DFT results

Compound; Space group; Method; Remark; Magnetic moment [μB/formula unit]
NbZrSc₂N₄; R3̄m, #166; r²SCAN; -; 0.00
NiCo₄; I4/m, #87; r²SCAN; -; 8.07
GaAgTeSe; I2₁2₁2₁, #24; r²SCAN; -; 0.00
VHf₃O₈; Immm, #71; GGA-PBEsol; another spin order may be lower; 1.00
Ba4MgSnNb2O12; R-3m; r²SCAN; -; 0.00
V3N2; P31m; r²SCAN; -; 0.18
MnCaSrSeO₆; I4̄, #82; optB88-vdW+U; not the ground state; 3.01
NbV4Ga3; Im-3m; r²SCAN; -; 0.00